First-principles data

Crystal	Symmetry	Method	Remark	Result
rock-salt AgF	Fm-3m	r2SCAN	-	volume of the unit cell 119.2 Å³; number of atoms in the cell 8; volume per atom 14.90 Å³
CsBaTaO4	P4/nmm	r2SCAN+rVV10	-	volume of the unit cell (Z = 2) 237.6 Å³; volume per atom 16.97 Å³
Li3AlGa2S6	C2	PET-OMat-S+D3(BJ) (machine-learned potential)	-	volume of the unit cell (24 atoms) 445.5 Å³
Ir2Ni2Cu2AlGa5	#107	SevenNet-0 (machine-learned potential)	doubtful: it relaxed to a cell whose proportions differ from the given one's by over 8%	volume of the unit cell 326.3 Å³; number of atoms in the cell 24
beryllium cobalt oxide (BeCo2O4)	#227	r2SCAN+U	-	volume of the unit cell 452.5 Å³; number of atoms in the cell 56
intermetallic LiZrRhSn	#216	PBEsol	-	volume of the unit cell 261.5 Å³; number of atoms in the cell 16
Ir2In3	Immm	r2SCAN	-	volume of the unit cell (Z = 2) 190.8 Å³
intermetallic Pd5CuZn2	#55	r2SCAN	-	volume of the unit cell 225.3 Å³; number of formula units Z 2